DFT results

1. Zr$_{7}$N$_{8}$ in #2, interstitial sulfur: r²SCAN change in total magnetic moment of the cell on adding one S atom 0.00 μ_B